DFT results

- MnO₄Zn₂ in P4₃22, T = 600 K: r2SCAN+U upper cut-off frequency enclosing 50% of the integrated spectral thermal conductivity κ(ω) for 100 nm grains 67 cm^-1, upper cut-off frequency enclosing 90% of the integrated spectral thermal conductivity κ(ω) for 100 nm grains 153 cm^-1
- BiLuO₃ in Pnma, T = 300 K: r2SCAN upper cut-off frequency enclosing 50% of the integrated spectral thermal conductivity κ(ω) for 100 nm grains 74 cm^-1, upper cut-off frequency enclosing 90% of the integrated spectral thermal conductivity κ(ω) for 100 nm grains 189 cm^-1